Computed values

* CN6Zr7 (space group C2/m): PBEsol DOS near EF (about ±0.4 eV) 0.311 states/eV per atom
* AgGaSc2 (space group P4/mmm), Zn substituting for Ga, 1 out of 8: HSE06 energy of substitution 0.5 eV